First-principles data

| Formula | Space group | Theory | Result | measured |
|---|---|---|---|---|
| BaTi2P2O | P4/mmm | r2SCAN | convex hull distance ΔE_hull 46 meV/atom; cohesive energy per atom 5.35 eV atom⁻¹; DOS(EF) 0.22 per eV per atom; band value of the electronic specific heat coefficient 3.12 mJ/(mol K²); density 4.52 g/cm³ | - |
| Na2ScIrO6 | I4/m | r2SCAN | convex hull distance ΔE_hull 31 meV/atom; cohesive energy per atom 4.86 eV atom⁻¹; DOS(EF) 0.43 per eV per atom; band value of the electronic specific heat coefficient 10.2 mJ/(mol K²); density 5.41 g/cm³; formation energy E_f calculated with spin–orbit coupling (SOC) -1.839 eV atom⁻¹ | - |
| YLaCa2Se4 | P2/m, no. 10 | r2SCAN+rVV10 | convex hull distance ΔE_hull 46 meV/atom; cohesive energy per atom 5.18 eV atom⁻¹; DOS(EF) 0.40 per eV per atom; band value of the electronic specific heat coefficient 7.44 mJ/(mol K²); density 5.04 g/cm³ | - |
| Ga11La3 | Immm, no. 71 | r2SCAN | convex hull distance ΔE_hull 32 meV/atom; cohesive energy per atom 3.64 eV atom⁻¹; DOS(EF) 0.27 per eV per atom; band value of the electronic specific heat coefficient 8.8 mJ/(mol K²); density 6.82 g/cm³ | - |
| ScPd2 | C2/m | r2SCAN | convex hull distance ΔE_hull 9 meV/atom; cohesive energy per atom 4.98 eV atom⁻¹; DOS(EF) 0.42 per eV per atom; band value of the electronic specific heat coefficient 2.94 mJ/(mol K²); density 8.70 g/cm³ | - |
| Pt3MnY2Si4 | P-4m2, no. 115 | r2SCAN | convex hull distance ΔE_hull 0.0 meV/atom; cohesive energy per atom 5.79 eV atom⁻¹; DOS(EF) 0.26 per eV per atom; band value of the electronic specific heat coefficient 6.1 mJ/(mol K²); density 9.05 g/cm³; formation energy E_f calculated with spin–orbit coupling (SOC) -1.071 eV atom⁻¹ | - |
| CaSr2Ba | Pmmm, no. 47 | r2SCAN | convex hull distance ΔE_hull 34 meV/atom; DOS(EF) 0.84 per eV per atom; band value of the electronic specific heat coefficient 7.92 mJ/(mol K²); density 2.65 g/cm³ | - |
| BiSnLa4O | Cmcm, no. 63 | r2SCAN+rVV10 | convex hull distance ΔE_hull 37 meV/atom; cohesive energy per atom 5.27 eV atom⁻¹; DOS(EF) 0.57 per eV per atom; band value of the electronic specific heat coefficient 9.38 mJ/(mol K²); density 7.19 g/cm³; formation energy E_f calculated with spin–orbit coupling (SOC) -1.578 eV atom⁻¹ | - |
| YAgP2 | P4/nmm | r2SCAN | convex hull distance ΔE_hull 135 meV/atom; cohesive energy per atom 4.26 eV atom⁻¹; DOS(EF) 0.21 per eV per atom; band value of the electronic specific heat coefficient 1.96 mJ/(mol K²); density 5.71 g/cm³ | - |
| LaAu7Ga5 | Imm2 | r2SCAN | convex hull distance ΔE_hull 93 meV/atom; cohesive energy per atom 3.56 eV atom⁻¹; DOS(EF) 0.24 per eV per atom; band value of the electronic specific heat coefficient 7.4 mJ/(mol K²); density 13.05 g/cm³; formation energy E_f calculated with spin–orbit coupling (SOC) -0.323 eV atom⁻¹ | - |
| Rb3CrCl7 | P4/mbm | r2SCAN+U+rVV10 | convex hull distance ΔE_hull 80 meV/atom; DOS(EF) 0.82 per eV per atom; band value of the electronic specific heat coefficient 21.3 mJ/(mol K²); density 2.99 g/cm³ | - |
| LaNi4Ga | Cmmm | r2SCAN | convex hull distance ΔE_hull 0.0 meV/atom; cohesive energy per atom 4.64 eV atom⁻¹; DOS(EF) 0.38 per eV per atom; band value of the electronic specific heat coefficient 5.34 mJ/(mol K²); density 8.43 g/cm³ | - |
| Pd6Ca2P3 | P-62m, no. 189 | r2SCAN | convex hull distance ΔE_hull 14 meV/atom; cohesive energy per atom 4.40 eV atom⁻¹; DOS(EF) 0.24 per eV per atom; band value of the electronic specific heat coefficient 6.3 mJ/(mol K²); density 7.12 g/cm³ | - |
| tellurohauchecornite (Ni9BiTeS8) | - | r2SCAN | convex hull distance ΔE_hull 42 meV/atom; cohesive energy per atom 4.09 eV atom⁻¹; DOS(EF) 0.48 per eV per atom; band value of the electronic specific heat coefficient 21.7 mJ/(mol K²); density 6.50 g/cm³; formation energy E_f calculated with spin–orbit coupling (SOC) -0.394 eV atom⁻¹ | Ni9BiTeS8 (tellurohauchecornite, P4/mmm): density 6.5 g/cm³ (calculated from X-ray cell) |
| Au2Mg | Cmcm, no. 63 | r2SCAN | convex hull distance ΔE_hull 4 meV/atom; cohesive energy per atom 3.33 eV atom⁻¹; DOS(EF) 0.25 per eV per atom; band value of the electronic specific heat coefficient 1.77 mJ/(mol K²); density 13.31 g/cm³; formation energy E_f calculated with spin–orbit coupling (SOC) -0.483 eV atom⁻¹ | - |
| InPd6Sb2 | P-62m, no. 189 | r2SCAN | convex hull distance ΔE_hull 14 meV/atom; cohesive energy per atom 4.05 eV atom⁻¹; DOS(EF) 0.18 per eV per atom; band value of the electronic specific heat coefficient 3.96 mJ/(mol K²); density 10.7 g/cm³; formation energy E_f calculated with spin–orbit coupling (SOC) -0.473 eV atom⁻¹ | - |